Calculated properties

crystal & symmetry & method & remark & result \\
\hline
Cu5 O12 V4 & C2/c & r²SCAN+rVV10 & - & cell volume V (Z = 4) 861.1 Å³ \\
Ba2 Mn1 O6 Zr1 & Fm3̄m & HSE06 & not the ground state & cell volume V (40 atoms) 520.8 Å³; volume per atom 13.02 Å³ \\
zinc blende Si₀.₅Sn₀.₅ & - & WC & - & cell volume V (8 atoms) 215.4 Å³ \\
TaTiMn4B2 & Amm2 & CHGNet 0.3.0 (machine-learned potential) & doubtful: it relaxed to a cell whose proportions differ from the given one's by over 8% & cell volume V 172.7 Å³; number of atoms in the cell 16 \\
Al3 Be2 Mn2 Rh5 Se16 & P2/m & r²SCAN & - & cell volume V (28 atoms) 562.5 Å³; volume per atom 20.09 Å³ \\
D022 VAl₃ & - & PET-OMAD-S (machine-learned potential) & - & cell volume V 115.1 Å³; number of formula units Z 2 \\
GeSiSe4 & I-4 & r²SCAN & - & cell volume V 328.1 Å³; number of formula units Z 2 \\
AgPt & P4/mmm & rSCAN & - & cell volume V 32.36 Å³; number of formula units Z 1; volume per atom 16.18 Å³ \\
malayaite (CaSnSiO₅) & - & RPBE & - & cell volume V 419.5 Å³; number of formula units Z 4 \\
Ag1 Au1 H2 Pd2 & Cmmm & r²SCAN & - & cell volume V 139.6 Å³; number of formula units Z 2; volume per atom 11.63 Å³ \\
TaMo3 & P4/mmm & EAM (force field) & - & cell volume V (Z = 1) 64.43 Å³; volume per atom 16.11 Å³ \\
TlSe-type TlInTe₂ & - & PET-OMAD-S (machine-learned potential) & - & cell volume V 504.7 Å³; number of atoms in the cell 16 \\
Cs2 I6 Pd1 & I4/mmm & r²SCAN & - & cell volume V (Z = 2) 766.3 Å³ \\
bcc Ca & - & LDA & - & cell volume V 74.90 Å³; number of atoms in the cell 2; volume per atom 37.45 Å³ \\
NaSbSe2 & C2/c & HSE06 & - & cell volume V (16 atoms) 441.5 Å³; volume per atom 27.60 Å³ \\
β-GeSe2 & P21/c & optB86b-vdW & - & cell volume V 1394 Å³; number of formula units Z 16; volume per atom 29.05 Å³ \\